Calculated properties

cubic Li3Ga (space group Fm-3m) | PBEsol (remark: doubtful) | unit cell volume (16 atoms): 248.3 Å³ | volume per atom: 15.52 Å³
cubic BaCr4InO7 (space group F-43m) | PBEsol | unit cell volume: 677.9 Å³ | number of atoms in the cell: 52
Au | LDA | unit cell volume: 67.41 Å³ | number of atoms in the cell: 4
tetragonal MgCuSi (space group P4/nmm) | r2SCAN | unit cell volume (Z = 2): 93.82 Å³